Crystal; Space group; System; measured; Theory; Remark; Result
co-substituted Cu3Sn (Ag on 9/30 Cu sites, Ga on 1/10 Sn sites); -; -; -; DFT-r2SCAN; it fails the test of stability; "relative formation volume ΔV_f/V_elements -7.07 %; Δ_fH 0.0221 eV/atom; energy with respect to the most stable combination of other phases 0.055 eV/atom"
Ag3Zn4F12; Im-3; -; -; DFT-r2SCAN; -; "molar heat capacity at constant volume at 50 K 116 J/(mol K); molar heat capacity at constant volume at 100 K 253 J/(mol K); molar heat capacity at constant volume at 200 K 382 J/(mol K); molar heat capacity at constant volume at 298 K 426 J/(mol K); molar heat capacity at constant volume at 600 K 462 J/(mol K); molar heat capacity at constant volume at 1000 K 469 J/(mol K)"
Ag2CuPTe4; I-4; -; -; r2SCAN+rVV10; -; "entropy of lattice vibrations at 50 K 79.2 J/(mol K); entropy of lattice vibrations at 100 K 164.8 J/(mol K); entropy of lattice vibrations at 200 K 281.6 J/(mol K); entropy of lattice vibrations at 298 K 356.8 J/(mol K); entropy of lattice vibrations at 600 K 492.8 J/(mol K); entropy of lattice vibrations at 1000 K 594.4 J/(mol K)"
MgBe13; Fm-3c; -; density = 1.788 g/cm³ (X-ray density); DFT-r2SCAN; -; "ΔE_hull 0.0 meV per atom; E_coh per atom 3.65 eV atom⁻¹; N(E_F) 0.10 per eV per atom; unrenormalized Sommerfeld coefficient γ_0 3.4 mJ/(mol K²); calculated density 1.83 g/cm3"
Y3Ge2S; Immm; -; -; DFT-r2SCAN; -; "ΔE_hull 63 meV per atom; E_coh per atom 5.26 eV atom⁻¹; N(E_F) 0.41 per eV per atom; unrenormalized Sommerfeld coefficient γ_0 5.82 mJ/(mol K²); calculated density 5.11 g/cm3"
amorphous Fe–P (78 at.% Fe and 22 at.% P); -; -; -; DFT-r2SCAN; a learned potential made the glass; "S_vib at T = 300 K 3.38 k_B per atom; ZPE 40.4 meV per atom"
CaFeIrGe2; I-4m2; (100) plane strained biaxially by +1.5%; -; PBEsol+DMFT; -; Sommerfeld coefficient 28.165 mJ/(mol K²)
BaRh2AsP; I4mm; -; -; DFT-r2SCAN; -; "ΔE_hull 2 meV per atom; E_coh per atom 4.86 eV atom⁻¹; N(E_F) 0.67 per eV per atom; unrenormalized Sommerfeld coefficient γ_0 7.85 mJ/(mol K²); calculated density 7.23 g/cm3"